compound & symmetry & case & functional & upper cut-off frequency enclosing 50% of the integrated spectral thermal conductivity κ(ω) for 100 nm grains [cm⁻¹] & upper cut-off frequency enclosing 90% of the integrated spectral thermal conductivity κ(ω) for 100 nm grains [cm⁻¹] \\
\hline
rhombohedral EuCa3Br8 & R-3m & T/K = 300 & r²SCAN+rVV10 & 55 & 95 \\
orthorhombic NbScO4 & Pnc2 & T/K = 300 & r2SCAN & 101 & 276 \\
AlPS4 & I222 & at 300 K & r²SCAN+rVV10 & 165 & 314 \\
InSbSe & Pm & at 600 K & r²SCAN+rVV10 & 36 & 73 \\
monoclinic AlIn2YS6 & C2/c & T/K = 600 & r²SCAN+rVV10 & 35 & 157 \\
monoclinic NiCs2P2S6 & P21/c & T/K = 300 & r²SCAN+rVV10 & 37 & 148 \\
tetragonal BiCeOS2 & P4/nmm & T/K = 300 & r²SCAN+rVV10 & 94 & 342 \\
Sr3InP3 & Pnma & at 600 K & r²SCAN+rVV10 & 48 & 127 \\